DFT results

Task: estimate the r2SCAN result for Nb2AlC MAX phase (P63/mmc, no. 194).
Answer: mean linear thermal expansion at 300 K 6.4 ppm/K, mean linear thermal expansion from 300 to 1000 K 7.4 ppm/K, fully quasi harmonic thermal expansion at 300 K 6.5 ppm/K, electrons part of thermal expansion 0.1 ppm/K, mean Gruneisen parameter at 300 K 1.48 and thermal pressure at 300 K 3.4 MPa/K
In experiments on it, the linear thermal expansion coefficient is 8.1 10⁻⁶/K (211 MAX phase, polycrystal, dilatometry).

Task: estimate the r2SCAN result for Ta2GaC MAX phase.
Answer: mean linear thermal expansion at 300 K 6.7 ppm/K, mean linear thermal expansion from 300 to 1000 K 7.5 ppm/K, fully quasi harmonic thermal expansion at 300 K 7.0 ppm/K, electrons part of thermal expansion 0.1 ppm/K, mean Gruneisen parameter at 300 K 1.68 and thermal pressure at 300 K 4.1 MPa/K

Task: estimate the r2SCAN result for delta1-MoN.
Answer: mean linear thermal expansion at 300 K 7.8 ppm/K, mean linear thermal expansion from 300 to 1000 K 9.0 ppm/K, fully quasi harmonic thermal expansion at 300 K 8.3 ppm/K, electrons part of thermal expansion 0.1 ppm/K, mean Gruneisen parameter at 300 K 2.47 and thermal pressure at 300 K 8.3 MPa/K

Task: estimate the r2SCAN result for CuO (P42/mmc, no. 131).
Answer: mean linear thermal expansion at 300 K 5.5 ppm/K, mean linear thermal expansion from 300 to 1000 K 7.0 ppm/K, fully quasi harmonic thermal expansion at 300 K 5.6 ppm/K, mean Gruneisen parameter at 300 K 0.84, thermal pressure at 300 K 2.6 MPa/K and zero point swelling 0.71 % of volume
In the lab, CuO (C2/c) shows a linear thermal expansion coefficient of 9.3 10⁻⁶/K (293 to 873 K).

Q: What does r2SCAN give for SrN2 (I4/mmm, no. 139)?
A: The mean linear thermal expansion at 300 K is 17.9 ppm/K, the fully quasi harmonic thermal expansion at 300 K is 19.8 ppm/K, the electrons part of thermal expansion is -0.2 ppm/K, the mean Gruneisen parameter at 300 K is 1.71, the thermal pressure at 300 K is 3.7 MPa/K and the zero point swelling is 0.99 % of volume.